First-principles data

Formula	Symmetry	Case	Method	Remark	Result
Hf₇CeO₁₆	P1̄	-	r²SCAN	-	hole mass (at 45° from the normal to the bc plane) 1.9 m_e; hole mass (at 41° from the normal to the ab plane) 2.5 m_e; hole mass (at 45° from the normal to the ac plane) 31 m_e
Ti₂AlC(0001) [P6₃/mmc]/BaHCl(001) [P4/nmm]	-	-	r2SCAN+rVV10	-	shortest distance across 2.45 Å; interface dipole 2.28 eV
HP-cesium pentaborate	-	-	r²SCAN	-	energy above hull 6 meV/atom; cohesive energy 6.47 eV/atom; density 3.27 g/cm³
IrNbP	Pnma	-	r²SCAN	-	plasma frequency 1.39 eV; rms Fermi velocity 1.93 ×10⁵ m/s; resistivity times mean free path 56.1 ×10⁻¹⁶ Ω m²; lowest plasma frequency 1.15 eV; highest plasma frequency 1.64 eV; resistivity times mean free path along best axis 39.6 ×10⁻¹⁶ Ω m²
Ag₂LiPt₅	I4/mmm	-	PET-MAD-S 1.6 (machine-learned potential)	-	volume 15.3 Å³ per atom
SnInBa	P6₃/mmc	-	r²SCAN	-	unscreened plasma energy of free electrons 1.63 eV; lowest plasmon 10.53 eV; sunlight absorbed by an opaque piece 48 %; daylight through a 10 nm film 21 %; width of hyperbolic range 0.00 eV; mean interband ε2 from 800 to 2500 nm 19
Mo₂Ba₅N₇	P1̄	-	r²SCAN	-	hole mass (at 3° from b) 6.0 m_e; hole mass (at 13° from the normal to the ab plane) 20 m_e
AlGaMgSe₄	I4̄	-	r2SCAN and r2SCAN+rVV10	signs depend on the cell's orientation	Pockels coefficient (r41) -2.65 pm/V; Pockels coefficient (r63) -2.16 pm/V; Pockels coefficient (r13) 0.40 pm/V; Pockels coefficient (r51) 0.18 pm/V
2H-tungsten telluride	-	-	r2SCAN+rVV10	-	electrons per atom (filled shells, W 5d) 5.2; band centre from the valence band top (filled shells, W 5d) -2.49 eV; electrons per atom (filled shells, Te 5s) 1.8; band centre from the valence band top (filled shells, Te 5s) -11.46 eV; electrons per atom (filled shells, Te 5p) 4.1; band centre from the valence band top (filled shells, Te 5p) -3.30 eV
Al₄Au₄Mg₅	I4/m	-	r²SCAN	-	states at the Fermi level 0.30 per eV per atom
half-Heusler IrNbGe	F4̄3m	holes	r2SCAN+SOC	The undoped crystal's own electrons and holes change the coefficient by 10 μV/K or more up to 10¹⁹ per cm³ at 900 K, and the second set's often at heavier doping and lower temperature too. Those values hang on the gap, and on giving electrons and holes the same relaxation time. HSE06 gives these bands a gap of 1.27 eV	Seebeck coefficient at 900 K (doping 1e+18 per cm³) 18 μV/K; Seebeck coefficient at 900 K (doping 1e+19 per cm³) 565 μV/K; Seebeck coefficient at 900 K (doping 1e+20 per cm³) 415 μV/K; Seebeck coefficient at 900 K (doping 1e+21 per cm³) 228 μV/K
SrTa2N4	P21	-	r2SCAN with the gap of HSE06, with independent particles	-	film's extinction coefficient k at 193 nm 1.20; film's refractive index n at 193 nm 2.22